Task: estimate the r2SCAN result for L12 zirconium trialuminide.
Answer: electron mean free path λ (300 K) 10.20 nm